Sc2RuIr (Fm-3m, No. 225) by TPSS => unit-cell volume (Z = 4) 261.8 Å³